First-principles data

We ran DFT-PBEsol on ordered Ga0.4Al0.6As0.6Sb0.4 (R3m, rhombohedral) and found that its unit cell volume (hexagonal axes, 30 atoms) is 756.8 Å³.

When Mg8Al (I4/mmm) is calculated with DFT-r2SCAN, the unit cell volume is 392.0 Å³ and the number of atoms in the cell is 18.

When BaCa6O7 (Immm, orthorhombic) is calculated with DFT-HSE06, the cell volume is 417.2 Å³ and the number of atoms in the cell is 28.

When KFePO4 (P-1, triclinic) is calculated with r²SCAN+U, the volume of the unit cell (Z = 2) is 198.0 Å³.

When Zn4FeSe5 (Cm, monoclinic) is calculated with DFT-r2SCAN, the unit cell volume is 455.4 Å³, the number of formula units Z is 2 and the volume per atom is 22.77 Å³.

We ran DFT-r2SCAN on NiTi2N3 (C2/m) and found that its cell volume V is 257.0 Å³ and its number of formula units Z is 4.

When Ta4Pt (I4/m, tetragonal) is calculated with OFR2, the volume of the conventional unit cell (Z = 2) is 171.6 Å³.

When CoPd7 (I4/mmm, tetragonal) is calculated with MACE-MPA-0 (machine-learned potential), the unit cell volume is 240.0 Å³, the number of atoms in the cell is 16 and the volume per atom is 15.00 Å³.

When LiPtAl2 (Fm-3m, cubic) is calculated with DFT-r2SCAN, the cell volume is 222.6 Å³, the number of formula units Z is 4 and the volume per atom is 13.91 Å³.

When FeAlF5 (Immm, orthorhombic) is calculated with SevenNet-0 (machine-learned potential), the cell volume V is 172.0 Å³ and the number of formula units Z is 2.

When NdIr3B2 (P6/mmm, hexagonal) is calculated with DFT-r2SCAN, the cell volume V (Z = 1) is 82.26 Å³.

When Rb2CdO2 (Ibam) is calculated with DFT-r2SCAN, the volume of the conventional unit cell (Z = 4) is 425.7 Å³.

When Ti2CGe MAX phase is calculated with WC, the unit cell volume is 104.3 Å³, the number of formula units Z is 2 and the volume per atom is 13.03 Å³.

When Ta2Mo2O11 (C2/m, monoclinic) is calculated with DFT-r2SCAN, the unit cell volume (30 atoms) is 399.0 Å³.

We ran DFT-HSE06 on CdZr(PO4)2 (C2/m, monoclinic) and found that its unit cell volume is 321.8 Å³ and its number of formula units Z is 2.

We ran DFT-PBEsol on body-centered tetragonal Ga and found that its volume of the conventional unit cell is 35.45 Å³ and its number of atoms in the cell is 2.

When ScGaN2 (P-3m1, trigonal) is calculated with PET-OMAD-S (machine-learned potential), the volume of the conventional unit cell is 123.4 Å³ and the number of formula units Z is 3.

We ran PET-MAD-S 1.6 (machine-learned potential) on KWO3 (Pm-3m) and found that its volume of the conventional unit cell is 60.68 Å³ and its number of atoms in the cell is 5.

We ran PET-MAD-S 1.6 (machine-learned potential) on In3PAs2 (P63mc) and found that its unit cell volume (12 atoms) is 329.9 Å³.

When TaSiGe2 (R3m, rhombohedral) is calculated with DFT-PBEsol, the cell volume V (hexagonal axes) is 270.7 Å³ and the number of formula units Z is 3.

We ran DFT-r2SCAN on Zr8C3N4 (R-3m, rhombohedral) and found that its unit cell volume (hexagonal axes, 45 atoms) is 600.8 Å³ and its volume per atom is 13.35 Å³.

We ran DFT-r2SCAN on NaZn13 (Fm-3c, cubic) and found that its unit-cell volume is 1756 Å³ and its number of formula units Z is 8.

When MnFeSe2 (P-4m2) is calculated with r²SCAN+rVV10 (remark: doubtful), the conventional cell volume (Z = 1) is 73.99 Å³.

We ran PBE+D3(BJ) on CuAlAsI (R3m, rhombohedral) and found that its cell volume V (hexagonal axes) is 270.7 Å³, its number of atoms in the cell is 12 and its volume per atom is 22.56 Å³.

We ran DFT-r2SCAN on Na2GeTeO6 (P-31c, trigonal) and found that its cell volume V is 239.2 Å³ and its number of formula units Z is 2.

We ran DFT-HSE06 on YS2 (P21/c, monoclinic) and found that its unit cell volume is 240.1 Å³, its number of formula units Z is 4 and its volume per atom is 20.01 Å³.

When ZrAs2 (Pnma, orthorhombic) is calculated with vdW-DF2, the volume of the unit cell is 260.5 Å³ and the number of atoms in the cell is 12.

We ran DFT-r2SCAN on YTi2Si4 (Immm, orthorhombic) and found that its unit-cell volume is 231.6 Å³ and its number of atoms in the cell is 14.

When Li3B2Cl9 (C2, monoclinic) is calculated with r²SCAN+rVV10, the unit cell volume is 588.0 Å³, the number of formula units Z is 2 and the volume per atom is 21.00 Å³.

We ran DFT-PBEsol on Ca4AsBiO (I4mm, tetragonal) and found that its unit-cell volume is 339.2 Å³ and its number of atoms in the cell is 14.

We ran DFT-PBE on In2ScGaAl2N6 (Cm, monoclinic) and found that its unit-cell volume is 315.8 Å³, its number of atoms in the cell is 24 and its volume per atom is 13.16 Å³.

When Lu3CP (Cmcm, orthorhombic) is calculated with HSE12, the cell volume V is 387.9 Å³ and the number of formula units Z is 4.